First-principles data

| crystal | space group | system | method | remark | result |
|---|---|---|---|---|---|
| amorphous arsenic-tellurium-selenium (5 at.% As, 45 at.% Te and 50 at.% Se) | - | - | r2SCAN+rVV10 | a learned potential made the glass; this method failed its lab check; its conductivities tend to be low | Allen-Feldman thermal conductivity (100 K) 0.130 W/(m K); Allen-Feldman thermal conductivity (150 K) 0.135 W/(m K); Allen-Feldman thermal conductivity (200 K) 0.137 W/(m K); Allen-Feldman thermal conductivity (250 K) 0.138 W/(m K); Allen-Feldman thermal conductivity (400 K) 0.139 W/(m K); Allen-Feldman thermal conductivity (500 K) 0.139 W/(m K) |
| ZrNb₃O | P4/nmm | - | r²SCAN | - | shear modulus 42 GPa; Young's modulus 117 GPa |
| KSrTbWO6 | F-43m | - | r²SCAN | 4f levels left out | energy above hull 36 meV/atom; density 6.56 g/cm³; formation energy with spin-orbit coupling -2.933 eV/atom |
| ordered Cd₀.₈Zn₀.₂Se₀.₂Te₀.₈ | Cm | aluminum replacing cadmium (site 3 of 4), 25% Al | HSE06 | - | theoretical widest gap near the Fermi level 1.372 eV; theoretical gap between filled and empty levels 0.000 eV |
| La2CuAlS5 | Cmc21 | - | r2SCAN + spin-orbit coupling | - | undoped conductivity over relaxation time (a, 900 K) 0.0022 ×10¹⁸ per Ω m s; undoped conductivity over relaxation time (b, 900 K) 0.00089 ×10¹⁸ per Ω m s; undoped conductivity over relaxation time (c, 900 K) 0.0012 ×10¹⁸ per Ω m s |
| Na3Sc2USe6 | C2/m | - | r²SCAN | - | theoretical least direct gap 0.20 eV; theoretical band gap with spin-orbit coupling 0.00 eV |
| Sr₂LaAu₃ | Cmmm | - | r²SCAN | - | plasma frequency 4.02 eV; rms Fermi velocity 4.89 ×10⁵ m/s; resistivity times mean free path 16.2 ×10⁻¹⁶ Ω m²; lowest plasma frequency 3.44 eV; highest plasma frequency 4.30 eV; resistivity times mean free path along best axis 14.2 ×10⁻¹⁶ Ω m² |
| B-tantalum(V) oxide | - | phosphorus replacing tantalum | HSE06 | - | transition level above valence band (+2/0) 1.43 eV; transition level below conduction band (+2/0) 3.27 eV |